DFT results

According to LDA, SnTiS2Te2 (P-3m1) (remark: doubtful: it relaxed to a cell whose proportions differ from the given one's by over 8%) has a cell volume of 135.4 Å³ and a number of atoms in the cell of 6. According to PBEsol, SiGe5C4 (Cm) has a unit cell volume (20 atoms) of 263.4 Å³.